Computed values

With r2SCAN+rVV10 with HSE06 band edges, we obtain for Sr vacancy in SrMg2As2 in P-3m1 (in the growth that favours it most) a formation energy with Fermi level at valence band top (charge +2) of 3.27 eV, a formation energy with Fermi level at valence band top (charge 0) of 2.94 eV, a formation energy with Fermi level at valence band top (charge -1) of 2.99 eV and a formation energy with Fermi level at valence band top (charge -2) of 3.19 eV. With r2SCAN with HSE06 band edges, we obtain for V on As's site in Ga2Al2As2O9 in Pbam (in the growth that favours it most) a formation energy with Fermi level at valence band top (charge 0) of 2.05 eV, a formation energy with Fermi level at valence band top (charge -1) of 5.75 eV and a formation energy with Fermi level at valence band top (charge -3) of 14.57 eV. Calculations on Ge vacancy in AgAlGe2O6 in C2/c (in equilibrium with the phases into which the crystal would decompose) with r2SCAN with HSE06 band edges (remark: further charges may be stable) yield a formation energy with Fermi level at valence band top (charge +1) of 4.89 eV, a formation energy with Fermi level at valence band top (charge 0) of 5.08 eV, a formation energy with Fermi level at valence band top (charge -1) of 6.59 eV, a formation energy with Fermi level at valence band top (charge -2) of 7.14 eV, a formation energy with Fermi level at valence band top (charge -3) of 9.35 eV and a formation energy with Fermi level at valence band top (charge -4) of 12.68 eV. Calculations on nitrogen incorporated on the arsenic sublattice in ZB indium arsenide (at the chemical potential limit most favorable to the defect) with r2SCAN+rVV10 with HSE06 band edges yield a formation energy with Fermi level at valence band top (charge 0) of 1.73 eV and a formation energy with Fermi level at valence band top (charge -1) of 3.00 eV. Calculations on F on S's site in PdGeS3 in C2/m (site 4i at 0.13 0 0.97, in the growth that favours it most) with r2SCAN+rVV10 with HSE06 band edges yield a formation energy with Fermi level at valence band top (charge +1) of 0.17 eV, a formation energy with Fermi level at valence band top (charge 0) of 1.58 eV and a formation energy with Fermi level at valence band top (charge -1) of 3.11 eV. With r2SCAN with HSE06 band edges, we obtain for Ti on Ta's site in Li8TaNb7O24 in R3 (in the growth that favours it most) (remark: further charges may be stable) a formation energy with Fermi level at valence band top (charge +1) of 0.60 eV, a formation energy with Fermi level at valence band top (charge 0) of 1.97 eV and a formation energy with Fermi level at valence band top (charge -1) of 3.04 eV. With r2SCAN with HSE06 band edges, we obtain for a vacant magnesium site in pseudobrookite-type magnesium dititanate (at the chemical potential limit most favorable to the defect) a formation energy with Fermi level at valence band top (charge +3) of -0.05 eV, a formation energy with Fermi level at valence band top (charge +2) of 0.92 eV, a formation energy with Fermi level at valence band top (charge +1) of 2.11 eV and a formation energy with Fermi level at valence band top (charge -2) of 6.80 eV. Calculations on N on O's site in BaGeOF4 in Pbcm (in the growth that favours it most) with r2SCAN with HSE06 band edges yield a formation energy with Fermi level at valence band top (charge +1) of 2.34 eV, a formation energy with Fermi level at valence band top (charge 0) of 3.03 eV and a formation energy with Fermi level at valence band top (charge -1) of 6.14 eV. With r2SCAN+rVV10 with HSE06 band edges, we obtain for chlorine incorporated on the sulfur sublattice in orthorhombic germanium disulfide (16b site (0.09, 0.27, 0.41), under growth conditions most favorable to the defect) a formation energy with Fermi level at valence band top (charge +1) of -0.83 eV, a formation energy with Fermi level at valence band top (charge 0) of 1.03 eV and a formation energy with Fermi level at valence band top (charge -1) of 3.28 eV. With r2SCAN with HSE06 band edges, we obtain for a vacant gallium site in silver gallium sulfide (AgGaS2) in No. 33 (at the chemical potential limit most favorable to the defect) (remark: further charges may be stable) a formation energy with Fermi level at valence band top (charge -3) of 6.43 eV. Calculations on N on O's site in Ba5SrO6 in C2/m (site 4i at 0.26 0 0.75, in the growth that favours it most) with r2SCAN with HSE06 band edges yield a formation energy with Fermi level at valence band top (charge 0) of 1.22 eV and a formation energy with Fermi level at valence band top (charge -1) of 3.45 eV. With r2SCAN with HSE06 band edges, we obtain for nitrogen incorporated on the oxygen sublattice in BaPr2Sc2O7 in No. 136 (Wyckoff site 8j, x = 0.31, y = 0.31, z = 0.29, optimal growth conditions for forming the defect) (remark: further charges may be stable) a formation energy with Fermi level at valence band top (charge +3) of -2.09 eV, a formation energy with Fermi level at valence band top (charge +2) of -1.03 eV, a formation energy with Fermi level at valence band top (charge 0) of 1.86 eV and a formation energy with Fermi level at valence band top (charge -1) of 4.01 eV. With r2SCAN with HSE06 band edges, we obtain for N on Al's site in Ca3Al2N4 in C2/c (in the growth that favours it most) a formation energy with Fermi level at valence band top (charge +2) of 2.72 eV, a formation energy with Fermi level at valence band top (charge +1) of 4.05 eV, a formation energy with Fermi level at valence band top (charge 0) of 5.29 eV, a formation energy with Fermi level at valence band top (charge -1) of 7.16 eV, a formation energy with Fermi level at valence band top (charge -2) of 9.11 eV and a formation energy with Fermi level at valence band top (charge -3) of 11.78 eV. Calculations on Li on Zn's site in CdZnSe2 in Cm (site 2a at 0.75 0 0.24, in the growth that favours it most) with r2SCAN+rVV10 with HSE06 band edges yield a formation energy with Fermi level at valence band top (charge +1) of 1.47 eV, a formation energy with Fermi level at valence band top (charge 0) of 1.06 eV and a formation energy with Fermi level at valence band top (charge -1) of 1.12 eV. Calculations on bromine incorporated on the sulfur sublattice in CsCuS4 in No. 19 (4a site (0.18, 0.9, 0.1), most favorable growth conditions for the defect) with r2SCAN+rVV10 with HSE06 band edges yield a formation energy with Fermi level at valence band top (charge +1) of 0.60 eV, a formation energy with Fermi level at valence band top (charge 0) of 1.21 eV and a formation energy with Fermi level at valence band top (charge -1) of 2.56 eV. With r2SCAN with HSE06 band edges, we obtain for Er on Ga's site in GaAl7N8 in Cm (in the growth that favours it most) a formation energy with Fermi level at valence band top (charge +1) of 1.59 eV, a formation energy with Fermi level at valence band top (charge 0) of 2.00 eV and a formation energy with Fermi level at valence band top (charge -1) of 7.75 eV. Calculations on lanthanum incorporated on the barium sublattice in BaSi7P10 in No. 1 (at the chemical potential limit most favorable to the defect) with r2SCAN with HSE06 band edges yield a formation energy with Fermi level at valence band top (charge +1) of -0.50 eV and a formation energy with Fermi level at valence band top (charge 0) of 0.85 eV. With r2SCAN+rVV10 with HSE06 band edges, we obtain for interstitial tellurium in defect chalcopyrite CdAl2Te4 in No. 82 (at the chemical potential limit most favorable to the defect) (remark: further charges may be stable) a formation energy with Fermi level at valence band top (charge +4) of 1.50 eV, a formation energy with Fermi level at valence band top (charge +3) of 1.02 eV, a formation energy with Fermi level at valence band top (charge +2) of 0.75 eV, a formation energy with Fermi level at valence band top (charge +1) of 1.38 eV, a formation energy with Fermi level at valence band top (charge 0) of 2.08 eV and a formation energy with Fermi level at valence band top (charge -1) of 4.34 eV. With r2SCAN+rVV10 with HSE06 band edges, we obtain for S vacancy in BiS2 in C2/m (site 4i at 0.42 0 0.47, in the growth that favours it most) a formation energy with Fermi level at valence band top (charge 0) of 0.69 eV, a formation energy with Fermi level at valence band top (charge -1) of 2.08 eV and a formation energy with Fermi level at valence band top (charge -2) of 3.10 eV. With r2SCAN with HSE06 band edges, we obtain for a germanium-on-zinc antisite defect in orthorhombic zinc germanium nitride in No. 33 (equilibrated with the crystal's decomposition phases) a formation energy with Fermi level at valence band top (charge +2) of -2.45 eV and a formation energy with Fermi level at valence band top (charge 0) of 3.67 eV. Calculations on nitrogen incorporated on the selenium sublattice in aluminum selenide (Al2Se3) in No. 9 (4a site (0.36, 0.41, 0.12), most favorable growth conditions for the defect) with r2SCAN with HSE06 band edges (remark: further charges may be stable) yield a formation energy with Fermi level at valence band top (charge 0) of 1.61 eV and a formation energy with Fermi level at valence band top (charge -1) of 2.26 eV. With r2SCAN with HSE06 band edges, we obtain for a vacant hydrogen site in Na2PtH6 in No. 225 (equilibrated with the crystal's decomposition phases) a formation energy with Fermi level at valence band top (charge +1) of -1.35 eV, a formation energy with Fermi level at valence band top (charge 0) of 0.98 eV and a formation energy with Fermi level at valence band top (charge -1) of 4.84 eV. Calculations on titanium incorporated on the tantalum sublattice in KNaNdTaO5 in No. 129 (at the chemical potential limit most favorable to the defect) with r2SCAN with HSE06 band edges yield a formation energy with Fermi level at valence band top (charge +1) of 0.29 eV, a formation energy with Fermi level at valence band top (charge 0) of 1.05 eV and a formation energy with Fermi level at valence band top (charge -1) of 2.15 eV. Calculations on beryllium incorporated on the boron sublattice in K7BaY2B15O30 in No. 155 (9d site (0.75, 0, 0), growth conditions most favorable to the defect) with r2SCAN with HSE06 band edges (remark: further charges may be stable) yield a formation energy with Fermi level at valence band top (charge 0) of 1.26 eV and a formation energy with Fermi level at valence band top (charge -1) of 3.69 eV. Calculations on interstitial Sr in SrAu2O4 in I41/a (in equilibrium with the phases into which the crystal would decompose) with r2SCAN with HSE06 band edges (remark: further charges may be stable) yield a formation energy with Fermi level at valence band top (charge +2) of 1.94 eV and a formation energy with Fermi level at valence band top (charge +1) of 4.21 eV. Calculations on Si on Ga's site in MgGa2Se2S2 in R-3m (in the growth that favours it most) with r2SCAN+rVV10 with HSE06 band edges (remark: further charges may be stable) yield a formation energy with Fermi level at valence band top (charge +1) of -0.66 eV and a formation energy with Fermi level at valence band top (charge -1) of 3.88 eV. With r2SCAN with HSE06 band edges, we obtain for a nitrogen-on-sulfur antisite defect in β-copper(I) thiocyanate in No. 186 (equilibrated with the crystal's decomposition phases) a formation energy with Fermi level at valence band top (charge 0) of 0.65 eV and a formation energy with Fermi level at valence band top (charge -1) of 1.61 eV. Calculations on a copper interstitial defect in alpha-platinum dioxide in No. 186 (equilibrated with the crystal's decomposition phases) with r2SCAN+rVV10 with HSE06 band edges (remark: further charges may be stable) yield a formation energy with Fermi level at valence band top (charge +1) of 1.34 eV and a formation energy with Fermi level at valence band top (charge 0) of 3.75 eV. Calculations on interstitial zinc in CaZn2Sb2 in No. 164 (at the chemical potential limit most favorable to the defect) with r2SCAN+rVV10 with HSE06 band edges (remark: further charges may be stable) yield a formation energy with Fermi level at valence band top (charge +2) of 1.54 eV and a formation energy with Fermi level at valence band top (charge 0) of 1.33 eV. With r2SCAN+rVV10 with HSE06 band edges, we obtain for Ge vacancy in Ge2SiAs3 in C2/m (site 4i at 0.26 0 0.7, in the growth that favours it most) (remark: further charges may be stable) a formation energy with Fermi level at valence band top (charge -1) of 1.97 eV, a formation energy with Fermi level at valence band top (charge -2) of 3.16 eV and a formation energy with Fermi level at valence band top (charge -3) of 5.07 eV. Calculations on Cd vacancy in Mg2CdSeS2 in Cmc21 (in the growth that favours it most) with r2SCAN+rVV10 with HSE06 band edges yield a formation energy with Fermi level at valence band top (charge +4) of 1.53 eV, a formation energy with Fermi level at valence band top (charge +3) of 0.88 eV, a formation energy with Fermi level at valence band top (charge +2) of 0.66 eV, a formation energy with Fermi level at valence band top (charge +1) of 2.20 eV, a formation energy with Fermi level at valence band top (charge 0) of 2.87 eV and a formation energy with Fermi level at valence band top (charge -1) of 4.09 eV. Calculations on Rb vacancy in Rb6InP3S14 in C2/c (site 8f at 0.09 0.12 0.09, in the growth that favours it most) with r2SCAN+rVV10 with HSE06 band edges (remark: further charges may be stable) yield a formation energy with Fermi level at valence band top (charge 0) of 0.68 eV and a formation energy with Fermi level at valence band top (charge -1) of 1.58 eV.